Calculated properties

PET-OMat-S (machine-learned potential) gives NbCo4Mo5 (P4/mmm) (remark: doubtful: it relaxed to a cell whose proportions differ from the given one's by over 8%) a conventional cell volume (10 atoms) of 139.6 Å³.
DFT (PBE) gives HfZrO4 (Pmmn) a unit cell volume (12 atoms) of 136.8 Å³.
DFT-LDA predicts that cubic Cs2PdAuF6 (#225) has a unit cell volume of 646.5 Å³ and a number of formula units Z of 4.
optPBE-vdW gives orthorhombic TiPtNiZn (#22) a conventional cell volume (Z = 4) of 224.6 Å³.